First-principles data

FeAgZn4 (space group P4/mmm, #123) by DFT (r2SCAN) → ΔE_hull 41 meV/atom, cohesive energy per atom 2.23 eV/atom, density of states at the Fermi level 0.29 per eV per atom, Sommerfeld constant without mass enhancement 4.02 mJ/(mol K²), ρ 8.36 g/cm^3
Rh5InGa4 (space group P4/mmm, #123) by DFT (r2SCAN) → ΔE_hull 0.0 meV/atom, cohesive energy per atom 4.79 eV/atom, density of states at the Fermi level 0.26 per eV per atom, Sommerfeld constant without mass enhancement 6.2 mJ/(mol K²), ρ 10.67 g/cm^3
VMo2 (space group Cmcm, #63) by PBEsol+DMFT → Sommerfeld coefficient γ 4.809 mJ/(mol K²)
BaSrAlTaO6 (space group F-43m, #216) by r2SCAN, quasi-harmonic to first order, at constant pressure, with the electrons' part, if any → heat capacity at constant pressure at 300 K (r2SCAN) 198 J/(mol K)
PdSn5As4 (space group I4/mmm, #139) by DFT (r2SCAN) → ΔE_hull 90 meV/atom, cohesive energy per atom 3.26 eV/atom, density of states at the Fermi level 0.42 per eV per atom, Sommerfeld constant without mass enhancement 9.9 mJ/(mol K²), ρ 7.22 g/cm^3, formation energy per atom including spin-orbit coupling -0.068 eV/atom
CuCo2Al3 (space group I4/mmm, #139) by PBEsol+DMFT → Sommerfeld coefficient γ 8.922 mJ/(mol K²)
NiPtZnAl (space group P4mm) by DFT (r2SCAN) → ΔE_hull 35 meV/atom, cohesive energy per atom 4.50 eV/atom, density of states at the Fermi level 0.39 per eV per atom, Sommerfeld constant without mass enhancement 3.64 mJ/(mol K²), ρ 11.09 g/cm^3, formation energy per atom including spin-orbit coupling -0.631 eV/atom
amorphous Ta36W64 by DFT (r2SCAN) (remark: a learned potential made the glass; some cells are partly ordered) → density of states at the Fermi level 0.72 per eV per atom, bare Sommerfeld coefficient 2.0 ×10⁻⁴ k_B/K per atom
Sc2FeGa3 (space group P6_3/mmc, #194) by DFT (r2SCAN) → ΔE_hull 42 meV/atom, cohesive energy per atom 4.05 eV/atom, density of states at the Fermi level 0.62 per eV per atom, Sommerfeld constant without mass enhancement 8.70 mJ/(mol K²), ρ 5.96 g/cm^3
Li4Eu3Bi4 (space group Immm, #71) by r2SCAN+rVV10 → ΔE_hull 0.0 meV/atom, cohesive energy per atom 3.07 eV/atom, density of states at the Fermi level 0.34 per eV per atom, Sommerfeld constant without mass enhancement 8.9 mJ/(mol K²), ρ 7.69 g/cm^3, formation energy per atom including spin-orbit coupling -0.891 eV/atom
URh2Zn20 (space group Fd-3m) by DFT (r2SCAN) → ΔE_hull 12 meV/atom, cohesive energy per atom 2.20 eV/atom, density of states at the Fermi level 0.30 per eV per atom, Sommerfeld constant without mass enhancement 16.6 mJ/(mol K²), ρ 8.34 g/cm^3, formation energy per atom including spin-orbit coupling -0.212 eV/atom
LuIrSn (space group P-62m) by DFT (r2SCAN) → ΔE_hull 0.0 meV/atom, cohesive energy per atom 5.79 eV/atom, density of states at the Fermi level 0.56 per eV per atom, Sommerfeld constant without mass enhancement 3.99 mJ/(mol K²), ρ 13.3 g/cm^3, formation energy per atom including spin-orbit coupling -0.880 eV/atom
Zr3Co2Au (space group P4/mmm) by PBEsol+DMFT → Sommerfeld coefficient γ 24.744 mJ/(mol K²)
Ta2PdTe7 (space group C2/m, #12) by r2SCAN+rVV10 → ΔE_hull 4 meV/atom, cohesive energy per atom 4.24 eV/atom, density of states at the Fermi level 0.13 per eV per atom, Sommerfeld constant without mass enhancement 3.2 mJ/(mol K²), ρ 8.17 g/cm^3, formation energy per atom including spin-orbit coupling -0.371 eV/atom
Nb3WRe (space group Cmcm) by DFT (r2SCAN) → ΔE_hull 4 meV/atom, cohesive energy per atom 7.16 eV/atom, density of states at the Fermi level 0.53 per eV per atom, Sommerfeld constant without mass enhancement 6.20 mJ/(mol K²), ρ 12.84 g/cm^3, formation energy per atom including spin-orbit coupling -0.180 eV/atom
HgBiSb (space group C2/m, #12) by r2SCAN+rVV10 → ΔE_hull 61 meV/atom, cohesive energy per atom 1.98 eV/atom, density of states at the Fermi level 0.22 per eV per atom, Sommerfeld constant without mass enhancement 1.56 mJ/(mol K²), ρ 9.72 g/cm^3, formation energy per atom including spin-orbit coupling 0.072 eV/atom
NdVO3 (space group P2_1/m, #11) by a learned potential, quasi-harmonic to first order, at constant pressure, without any electrons' part, on a structure that the potential relaxed and DFT didn't → heat capacity at constant pressure at 300 K by a learned potential 99.5 J/(mol K)
BiAlCl6 (space group P21/c) by r2SCAN+rVV10 → S_vib at 50 K 55.2 J/(mol K), S_vib at 100 K 126.4 J/(mol K), S_vib at 200 K 229.6 J/(mol K), S_vib at 298 K 300.0 J/(mol K), S_vib at 600 K 432.0 J/(mol K), S_vib at 1000 K 532.8 J/(mol K)
B19 VPt by DFT (r2SCAN) → S_vib at 50 K 4.8 J/(mol K), S_vib at 100 K 19.2 J/(mol K), S_vib at 200 K 45.2 J/(mol K), S_vib at 298 K 63.4 J/(mol K), S_vib at 600 K 97.0 J/(mol K), S_vib at 1000 K 122.2 J/(mol K)
Rb3Se2S (space group P-62m, #189) by r2SCAN+rVV10 → S_vib at 50 K 60.0 J/(mol K), S_vib at 100 K 134.4 J/(mol K), S_vib at 200 K 226.8 J/(mol K), S_vib at 298 K 283.8 J/(mol K), S_vib at 600 K 387.0 J/(mol K), S_vib at 1000 K 463.2 J/(mol K)
La3Zn3Ge (space group Imm2, #44) by DFT (r2SCAN) → ΔE_hull 91 meV/atom, cohesive energy per atom 3.36 eV/atom, density of states at the Fermi level 0.78 per eV per atom, Sommerfeld constant without mass enhancement 12.95 mJ/(mol K²), ρ 6.25 g/cm^3
L12 ScPt3 (space group Pm-3m) by a learned potential, harmonic, on a structure that the potential relaxed and DFT didn't → upper-to-lower edge frequency ratio of the lowest phonon band gap (machine-learning potential, 1 if no gap) 1.21, zero-point vibrational energy (ZPVE) from a machine-learning interatomic potential 28.9 meV/atom, vibrational entropy at 298 K from a machine-learning potential 139.6 J/(mol K)
CoCu2Ni (space group C2/m, #12) by PBEsol+DMFT → Sommerfeld coefficient γ 48.92 mJ/(mol K²)
Zr5Si3Bi (space group P6_3/mcm, #193) by DFT (r2SCAN) → ΔE_hull 254 meV/atom, cohesive energy per atom 5.57 eV/atom, density of states at the Fermi level 0.38 per eV per atom, Sommerfeld constant without mass enhancement 8.10 mJ/(mol K²), ρ 6.93 g/cm^3, formation energy per atom including spin-orbit coupling -0.597 eV/atom